Simulation summary

MACE-MPA-0 (machine-learned potential) gives ordered Sr2AsCl0.5Br0.5 in P-1 (chemically ordered, P-1) a volume of 33.0 Å³ per atom.
r2SCAN predicts that Y4N2Se2S in C2/m (at 300 K) has a phonon frequency below which 50% of the heat is carried of 60 cm^-1 and a phonon frequency below which 90% of the heat is carried of 158 cm^-1.
r2SCAN predicts that ordered Hg0.5Zn0.5Se2C2N2 in I-4 has a highest lattice vibrational frequency of 2220 cm^-1, a centroid of the phonon DOS of 421 cm^-1, a Debye temperature θ_D from the average phonon frequency of 808 K, a widest gap in the phonon density of states of 1514 cm^-1, a zero-point energy of 78.3 meV/atom and a specific heat at constant volume at 298 K of 0.397 kJ/(kg K).
r2SCAN predicts that Ca2IrPdN in P4/mmm has a shear modulus of 40.5 GPa, an elastic modulus (E) of 106 GPa, a negative ratio of transverse to axial strain of 0.31, a crystal density of 7.01 g cm⁻³, a bulk modulus under hydrostatic loading of 76.5 GPa and an A^U of 4.7.